1. Re2N (P63/mmc, #194): r²SCAN unit-cell volume 68.46 Å³, number of formula units Z 2, volume per atom 11.41 Å³
2. marcasite-type ruthenium diantimonide: r²SCAN+rVV10 unit-cell volume 127.9 Å³, number of formula units Z 2
3. RhGe (Pnma): r²SCAN-L unit-cell volume (8 atoms) 123.2 Å³
4. dichlorodifluoromethane (Fdd2, #43): r²SCAN+D3(BJ) unit-cell volume (40 atoms) 753.1 Å³